Simulation summary

According to revPBE, CeRhAs [Pnma, orthorhombic] has a unit-cell volume (Z = 4) of 247.8 Å³.
At the DFT-r2SCAN level, Na$_{3}$Ni$_{2}$OsO$_{6}$ [C2/m, monoclinic] shows a volume of the unit cell (24 atoms) of 252.7 Å³.
According to DFT-r2SCAN, MgZn3S4 [P-4m2] has a cell volume V (8 atoms) of 162.5 Å³ and a volume per atom of 20.31 Å³.
At the r²SCAN+rVV10 level, germanium diselenide [P$\bar{3}$m1, trigonal] shows a unit cell volume of 69.00 Å³ and a number of formula units Z of 1.